Simulation summary

[DFT-r2SCAN] Li4O6TeZn in C2, No. 5: formation energy = -1.9 eV/atom
[DFT-r2SCAN] Ba-Pt-In compound Ba3Pt2In3 in Cmcm, No. 63: Ba 5p orbital occupancy per atom = 5.9, occupied Ba 5p band center relative to the Fermi level = -13.95 eV, Pt 5d orbital occupancy per atom = 9.2, occupied Pt 5d band center relative to the Fermi level = -2.91 eV, In 5s orbital occupancy per atom = 1.5, occupied In 5s band center relative to the Fermi level = -5.30 eV
[r2SCAN+rVV10] Na2CaRuCl8 (sodium calcium ruthenium chloride) in P2/m, No. 10: effective mass of holes in the a direction = 16 mₑ
[DD-RSH-CAM] TlBiS2 in R-3m, interstitial H: (+/0) CTL above the VBM = 0.68 eV, (+/0) CTL below the CBM = 0.00 eV
[r2SCAN+rVV10] TlInAl2Cl8 in R-3: energy above the convex hull = 10 meV atom⁻¹, atomization energy per atom = 3.56 eV/atom, ρ = 3.22 g/cc, formation energy E_f calculated with spin–orbit coupling (SOC) = -1.630 eV/atom
[DFT-HSE06] ScTiS3 (scandium titanium sulfide) in C2/m, No. 12: theoretical electronic band gap = 1.0 eV
[DFT-r2SCAN] Ti-Pd-Zn compound Ti5PdZn4 in Pmmm, No. 47: formation energy = -0.3 eV/atom
[r2SCAN+rVV10] Ag2SSe3Tl2 in C2, No. 5: principal EFG component V_zz at the Tl site = 4.12 ×10²¹ V/m², Tl quadrupolar asymmetry parameter η_Q = 0.39, principal EFG component V_zz at the Ag site = -5.32 ×10²¹ V/m², Ag quadrupolar asymmetry parameter η_Q = 0.99, principal EFG component V_zz at the S site = -8.36 ×10²¹ V/m², S quadrupolar asymmetry parameter η_Q = 0.71
[r2SCAN+rVV10] Rb2LiGdBr6 (rubidium lithium gadolinium bromide) in Fm-3m, No. 225: density of states effective mass for electrons = 26 mₑ, conduction band effective density of states N_c at room temperature = 3.3e+21 per cm³, E(next same-spin CB) − E(lowest CB) = 0.05 eV, energy of the opposite-spin conduction band minimum above the CBM = 0.90 eV, hole eff. mass = 1.6 mₑ, valence-band density-of-states effective mass = 6.1 mₑ
[DFT-HSE06] YSc3O6 (yttrium scandium oxide) in Ia-3, No. 206, Cl substitutional on O (Cl_O) (remark: further charges may be stable): ZPL energy for hole capture by the 0 charge state = 4.86 eV, lattice relaxation energy for hole capture by the 0 charge state = 1.17 eV, ⟨ħω⟩ (h⁺ capture, initial q = 0) = 59 meV, lower bound on the Huang–Rhys factor S for hole capture in charge state 0 = 19.7, classical barrier height E_b for nonradiative h⁺ capture at q = 0 = 2.93 eV, emission peak energy for radiative hole capture in charge state 0 = 3.70 eV
[r2SCAN + SOC] Hg3BeTe4 (mercury beryllium telluride) in I-42m, No. 121 (remark: The undoped crystal's own electrons and holes change the coefficient by 10 μV/K or more up to 10¹⁹ per cm³ at 600 K and up to 10¹⁹ at 900 K, and the second set's often at heavier doping and lower temperature too. Those values, of which some even have their sign reversed, hang on the gap, and on giving electrons and holes the same relaxation time. r2SCAN usually makes a gap too narrow. HSE06 gives these bands a gap of 0.60 eV): intrinsic conductivity per unit relaxation time (σ/τ) at room temperature = 0.0092 ×10¹⁸ per Ω m s, intrinsic conductivity per unit relaxation time (σ/τ) at T = 600 K = 0.22 ×10¹⁸ per Ω m s, intrinsic conductivity per unit relaxation time (σ/τ) at T = 900 K = 0.76 ×10¹⁸ per Ω m s
[diffusion Monte Carlo on cohesion (with LDA's fixed nodes)] alpha'-Sr2SiO4 in Pnma: diffusion Monte Carlo cohesive energy = 6.03 eV/atom
[DFT-r2SCAN] Ca-Au-Ga compound Ca2Au3Ga in Fmmm, No. 69: V/N = 22 Å³/atom
[DFT-HSE06] SrTcO3 (strontium technetium oxide) in Imma, No. 74: theoretical electronic band gap = 2.6 eV
[DFT-r2SCAN] Ca-Mg-Cu compound Ca3Mg2Cu7 in R-3m, No. 166: absorption cross section per unit volume of a small sphere in water from 400 to 700 nm = 34 μm²/μm³, absorption cross section per unit volume of a small sphere in water from 700 to 1350 nm = 2.2 μm²/μm³
[r2SCAN+rVV10 with HSE06 band edges] AuAlSe2 (gold aluminum selenide) in Ibam, No. 72, Se-on-Al antisite (Se_Al) (remark: further charges may be stable): unpaired-spin count for q = 0 = 1, unpaired-spin count for q = -1 = 0.00, unpaired-spin count for q = -3 = 0.00
[DFT-r2SCAN] Cu8O7 in I-4m2: Δa/a_0 in percent at a ΔV/V_0 of 1% = 0.43, percent expansion of the c axis for 1% volume expansion = 0.14
[r2SCAN+rVV10] tetragonal CrO2(100) on a fcc Ag(100) substrate: work per unit area to separate the interface into two free surfaces = 1.55 J m⁻², shortest distance across the interface = 2.18 Å, work function difference (film minus the substrate) = 2.14 eV
[LDA+SOC] Mn-Zn compound MnZn5 in Cmmm, No. 65: D(E) averaged from about 0.2 eV below to about 0.2 eV above E_F = 0.443 states/eV per atom, maximum site-projected spin moment = 2.676 Bohr magnetons, maximum on-site orbital magnetic moment (absolute value) = 0.020 Bohr magnetons
[RPA@r2SCAN] V-Co compound V7Co in Pm-3, No. 200: formation energy = -0.1 eV/atom
[r2SCAN+rVV10] ZrSe2/WS2 heterobilayer: interlayer binding energy per unit area = 15.8 meV Å⁻², interlayer separation = 3.40 Å, interface dipole (ID) = 0.0583 eV
[r2SCAN + SOC] Ag2HgSiO4 in Fmm2, electrons (remark: The undoped crystal's own electrons and holes change the coefficient by 10 μV/K or more up to 10¹⁹ per cm³ at 300 K, up to 10¹⁹ at 600 K and up to 10²⁰ at 900 K, and the second set's often at heavier doping and lower temperature too. Those values hang on the gap, and on giving electrons and holes the same relaxation time. r2SCAN usually makes a gap too narrow. HSE06 gives these bands a gap of 1.09 eV): 900 K Seebeck coefficient when doped to 1e+18 carriers per cubic centimeter = -90 μV K⁻¹, 900 K Seebeck coefficient when doped to 1e+19 carriers per cubic centimeter = -92 μV K⁻¹, 900 K Seebeck coefficient when doped to 1e+20 carriers per cubic centimeter = -97 μV K⁻¹
[r2SCAN+rVV10] Ga2B2N3As in P3m1, at 6 GPa: relative change in volume ΔV/V_0 = -11.35 %
[r2SCAN+rVV10] hexagonal Ta2GaC(0001) on a tetragonal Ga2AsP(112) [zincblende (110)] substrate (remark: this method failed a lab check: work of separation): work per unit area to separate the interface into two free surfaces = 3.17 J m⁻²